{"compound": "cubic Hf4CN3", "space_group": "Pm-3m", "method": "PBEsol + spin-orbit coupling", "superconducting temperature at other mu star (0.10) [K]": 4.9, "superconducting temperature at other mu star (0.16) [K]": 1.8}
{"compound": "rhombohedral InSb2Te4", "space_group": "R-3m", "method": "r2SCAN", "superconducting temperature at other mu star (0.10) [K]": 7.4, "superconducting temperature at other mu star (0.16) [K]": 5.5}